Within hybrid DFT (HSE06), Ac6MoO12 (R-3) is found to have a calculated direct band gap of 3.63 eV, a calculated Eg^SOC of 3.50 eV and a calculated min. direct gap (incl. SOC) of 3.53 eV. CaMgGe (Pnma, orthorhombic) was studied in hybrid DFT (HSE06), where its calculated direct band gap equals 0.39 eV, its calculated Eg^SOC equals 0.27 eV and its calculated min. direct gap (incl. SOC) equals 0.37 eV. Ba2Ge2Te5 (Pna21, orthorhombic) was studied in hybrid DFT (HSE06), where its calculated direct band gap equals 1.50 eV, its density equals 5.56 g/cm3 and its signed distance to the hull of all other phases (positive above) equals -28 meV per atom. As measured, it has a density of 5.76 g/cm³ (orthorhombic, directly measured). LaH(CN2) (P21/m, monoclinic) was studied in hybrid DFT (HSE06), where its calculated direct band gap equals 4.24 eV and its calculated Eg^SOC equals 4.13 eV. HfSi2O6 (C2/c, monoclinic) was studied in hybrid DFT (HSE06), where its calculated direct band gap equals 7.52 eV and its calculated Eg^SOC equals 7.43 eV. BaMn2BiAs (I4mm, tetragonal) was studied in hybrid DFT (HSE06), where its calculated direct band gap equals 0.83 eV. Within r²SCAN+U, GeW2O6 (P42/mnm, tetragonal) is found to have a calculated direct band gap of 1.26 eV. Within hybrid DFT (HSE06), C20H10F8O4 (P-1) is found to have a calculated direct band gap of 3.43 eV and a calculated Eg^SOC of 3.29 eV. Within hybrid DFT (HSE06), Ba3CaSn2O6 (P-3m1) is found to have a calculated direct band gap of 2.87 eV and a calculated Eg^SOC of 2.57 eV. MnHfF6 (C2/m) was studied in r²SCAN+U+rVV10, where its calculated direct band gap equals 5.01 eV and its calculated Eg^SOC equals 4.57 eV. Within hybrid DFT (HSE06), K3PrHo2Te6 (C2/m, monoclinic) (remark: 4f levels left out) is found to have a calculated direct band gap of 2.54 eV, a calculated Eg^SOC of 1.60 eV and a calculated min. direct gap (incl. SOC) of 2.41 eV. Within hybrid DFT (HSE06), AcAgCl4 (C2/m, monoclinic) is found to have a calculated direct band gap of 4.23 eV, a calculated Eg^SOC of 4.11 eV and a calculated min. direct gap (incl. SOC) of 4.22 eV. Within hybrid DFT (HSE06), Rb2Sr2NpS6 (C2/m, monoclinic) is found to have a calculated direct band gap of 1.76 eV. Within GW (G0W0 from r²SCAN), wolframite-type zinc tungstate is found to have a calculated direct band gap of 4.58 eV, a VBM quasiparticle weight Z of 0.76, a Z factor at the conduction band edge of 0.80, a calculated Eg^SOC of 4.57 eV and a calculated min. direct gap (incl. SOC) of 4.57 eV. BaPbAl4O8 (Pm, monoclinic) was studied in hybrid DFT (HSE06), where its calculated direct band gap equals 5.85 eV, its calculated Eg^SOC equals 5.19 eV, its density equals 4.70 g/cm3 and its signed distance to the hull of all other phases (positive above) equals 3 meV per atom. BeHgSn2As4 (I-42m, tetragonal) was studied in hybrid DFT (HSE06), where its calculated direct band gap equals 0.49 eV.